According to WC, Zr2Ti2BiSb (I4mm, #107) has an E_f of -0.5 eV atom⁻¹.